Formula  Symmetry  Method  Remark  Result
ScZr2Ni2  P4/mbm, tetragonal  r2SCAN  -  unit cell volume 176.8 Å³; number of atoms in the cell 10
HfTaMo2  Fm-3m, cubic  SevenNet-0 (machine-learned potential)  -  unit cell volume (16 atoms) 282.6 Å³
K2CO3  P21/c  r2SCAN+rVV10  -  unit cell volume (24 atoms) 360.7 Å³; volume per atom 15.03 Å³
Cu2CdO4  I41/amd, tetragonal  r2SCAN+U  -  unit cell volume 341.6 Å³; number of formula units Z 4
LaRu4P12  Im-3  B3LYP  -  unit cell volume 544.3 Å³; number of formula units Z 2
Sn5SSe4  C2/m, monoclinic  PBEsol  -  unit cell volume 513.4 Å³; number of atoms in the cell 20; volume per atom 25.67 Å³
Sb2S2Te  I41md  PBEsol  doubtful  unit cell volume (Z = 4) 585.0 Å³; volume per atom 29.25 Å³
Ca4ZnO5  I4/m, tetragonal  r2SCAN  -  unit cell volume (20 atoms) 258.8 Å³
stannite-type copper cobalt tin selenide  -  SevenNet-l3i5 (machine-learned potential)  -  unit cell volume 367.9 Å³; number of formula units Z 2
V2TaIr9  P4/mmm, tetragonal  PBEsol  -  unit cell volume (12 atoms) 167.9 Å³
Ca2Co2Rh3B4  Fmmm  r2SCAN  -  unit cell volume (Z = 4) 554.8 Å³; volume per atom 12.61 Å³
PtPd2Ga  Fmmm, orthorhombic  HSE06  -  unit cell volume 474.4 Å³; number of atoms in the cell 32